Calculated properties

Rh4Zn2GaSi [P4/mmm] by r2SCAN meta-GGA => elastic constant (C11) 353 GPa, elastic constant (C12) 156 GPa, elastic constant (C13) 159 GPa, elastic constant (C33) 341 GPa, elastic constant (C44) 96.6 GPa, elastic constant (C66) 95.6 GPa
Ga₂SiTe [I4̄2d, No. 122] by r2SCAN+rVV10 => mean on site force constant (Ga) 131 N/m, mean on site force constant (Si) 191 N/m, mean on site force constant (Te) 115 N/m
Ti₂Ag₃Al₃ [Pmmm, No. 47], in the Ti₂Zn₃Al₃ lattice by DFT-LDA => density of states within about 0.2 eV of the Fermi level 0.712 states/eV per atom
LaNi₂O₄ [C2/c, No. 15] by r2SCAN+U shifted to the HSE06 gap => calculated onset above band gap 0.26 eV, onset of direct absorption at 10 per μm 2.70 eV, direct absorption at 589 nm 0.33 per μm, efficiency of an ideal solar cell 0.5 μm thick by direct absorption 15.7 %
Cd₃HgSb₄P₄ [R3m, No. 160] by SOGGA => volume 22.1 Å³ per atom
orthorhombic MoGe₂ by HSE06 hybrid DFT => calculated band gap 0.00 eV [measured: MoGe2 (phase not stated): band gap 0 eV (metallic, no gap)]
Ti₃PtN [R3̄c, No. 167] by r2SCAN meta-GGA => calculated band gap 0.00 eV
Zr(AsO₄)F [C2/m, No. 12], free holes by r2SCAN + SOC (remark: The holes are so heavy that they may hop rather than move in bands, which the calculation assumes) => Seebeck coefficient at 600 K (doping 1e+18 per cm³) 832 μV/K, Seebeck coefficient at 600 K (doping 1e+19 per cm³) 633 μV/K, Seebeck coefficient at 600 K (doping 1e+20 per cm³) 435 μV/K, Seebeck coefficient at 600 K (doping 1e+21 per cm³) 234 μV/K
TiTa₂C₃ [Immm, No. 71] by r2SCAN+DMFT at 600 K with a fixed double counting => magnetic ions' share of the states at the poorer edge of the gap by DMFT, taken as 0 if there is no gap or a wide band sets it 0.00 %
Cu₃Ti(PO₄)₄ [Pm, No. 6] by r2SCAN shifted to the HSE06 gap => refractive index at long wavelengths 2.29, electronic permittivity 5.24, refractive index at 589 nm 2.26, birefringence at long wavelengths 0.692, birefringence at 589 nm 1.299, onset of direct absorption at 1 per μm 1.61 eV
CrRh₃As₄ [Pm, No. 6] by r2SCAN meta-GGA => bulk modulus 142 GPa
ordered Cs₀.₅Rb₀.₅S [Pnma, No. 62] by r2SCAN+rVV10 shifted to the HSE06 gap => onset of direct absorption at 1 per μm 3.30 eV, calculated onset above band gap 0.55 eV, onset of direct absorption at 10 per μm 4.78 eV, direct absorption at 589 nm 0.00 per μm, efficiency of an ideal solar cell 0.5 μm thick by direct absorption 3.1 %
TaFe₄Pt [F4̄3m, No. 216] by r2SCAN meta-GGA => field gradient Vzz (Ta) 0.00 ×10²¹ V/m², field gradient Vzz (Fe) -5.42 ×10²¹ V/m², field gradient's asymmetry (Fe) 0.00, field gradient Vzz (Pt) 0.00 ×10²¹ V/m²
CoPdGe [Cmcm, No. 63] by r2SCAN meta-GGA => shear modulus 52 GPa, Young's modulus 140 GPa
ordered Ge₀.₁₂₅Si₀.₈₇₅ [Pmma, No. 51], neutral antisite Si on the Ge sublattice, 32-atom host supercell, Si-rich regime by DFT (PBEsol) => defect formation energy 0.03 eV
ScHfRuIr [F4̄3m, No. 216] by r2SCAN meta-GGA => unscreened plasma energy of free electrons 2.87 eV, lowest plasmon 13.66 eV, plasmonic quality −ε1/ε2 at 633 nm 0.12, sunlight absorbed by an opaque piece 45 %, daylight through a 10 nm film 30 %, mean interband ε2 from 800 to 2500 nm 44
Sc₃AlC₄ [Immm, No. 71] by DFT (PBEsol) => energy of formation -0.52 eV per atom
Ba₈Bi₄O₃ [C2, No. 5] by r2SCAN+rVV10 => shear modulus 15 GPa, Young's modulus 39 GPa
Nd4N2Se3 [C2/c], at 600 K by r2SCAN meta-GGA => cubic forces at classical thermal displacements percent of harmonic 23, four phonon percent of heat carrying phonons scattering 18, tunnelling percent of conductivity 25
AgAuIn [P4/nmm, No. 129] by r2SCAN meta-GGA => mean Bader basin volume (Ag) 19.0 Å³, mean Bader basin volume (Au) 21.5 Å³, mean Bader basin volume (In) 17.7 Å³
Ga₂GeTe₄ [I4̄m2, No. 119] by DFT-LDA => density of states within about 0.2 eV of the Fermi level 0.639 states/eV per atom
YCuGa5 [P4/mmm] by DFT (PBEsol) => volume 17.5 Å³ per atom
ZnZrTa [Cmme, No. 67], in the MgZrTa lattice by r2SCAN meta-GGA => density of states within about 0.2 eV of the Fermi level 1.061 states/eV per atom, Drude plasma energy (mean over directions) 4.555 eV, resistivity times mean free path, ρλ (mean over directions) 10.60 10⁻¹⁶ Ω m²
Sr₂TaN₃ [C2/c, No. 15], interstitial Ta, in the growth regime where the defect forms most readily by r2SCAN with HSE06 band edges => formation energy with Fermi level in mid gap 2.85 eV
FeRh3Ga2 [P-3m1] by r2SCAN meta-GGA => unscreened plasma energy of free electrons 3.98 eV, least unscreened plasma energy over polarisations 3.74 eV, lowest plasmon 19.15 eV, sunlight absorbed by an opaque piece 48 %, daylight through a 10 nm film 19 %, width of hyperbolic range 0.00 eV
C₁₇H₈Fe₂O₅ [P1̄, No. 2] by r2SCAN+rVV10 => electron mass (at 20° from [1−10]) 7.7 m_e, electron mass (at 23° from [011]) 24 m_e, electron mass (at 8° from [11−1]) 39 m_e
Ca₂Cu₃Ga₄Si [P4̄m2, No. 115] by r2SCAN meta-GGA => wavelength (dip in reflectance) 550 nm, reflectance (dip in reflectance) 50 %
monoclinic Dy₂O₃ [C2/m, No. 12], Ca replacing Dy, Wyckoff 4i, at 0.47 0 0.19 in direct coordinates by r2SCAN with HSE06 band edges => zero phonon line (electron capture at charge 0) 4.52 eV, relaxation energy (electron capture at charge 0) 0.94 eV, mean phonon energy (electron capture at charge 0) 51 meV, lower bound on the Huang Rhys factor (electron capture at charge 0) 18.5, classical barrier to nonradiative capture (electron capture at charge 0) 3.39 eV, emission peak if radiative (electron capture at charge 0) 3.58 eV
4H-SiC [P63mc], interstitial W by r2SCAN with HSE06 band edges => zero phonon line (electron capture at charge +2) 1.77 eV, relaxation energy (electron capture at charge +2) 0.44 eV, mean phonon energy (electron capture at charge +2) 70 meV, classical barrier to nonradiative capture (electron capture at charge +2) 1.01 eV, emission peak if radiative (electron capture at charge +2) 1.33 eV, emission width at 300 K (electron capture at charge +2) 0.44 eV
LaGdO₂I₂ [P4mm, No. 99] by r2SCAN+rVV10 => energy above hull 13 meV/atom, cohesive energy 5.89 eV/atom, density 6.39 g/cm³, formation energy with spin-orbit coupling -3.027 eV/atom
NiAl(110) on LaGaO3(120) (orthorhombic perovskite structure) by r2SCAN+rVV10 with HSE06 band edges => electron barrier 2.36 eV
AgBi(SeO₄)₂ [I4̄, No. 82] by r2SCAN meta-GGA (remark: signs depend on the cell's orientation) => second-harmonic coefficient (d31) -6.09 pm/V, second-harmonic coefficient (d14) -0.06 pm/V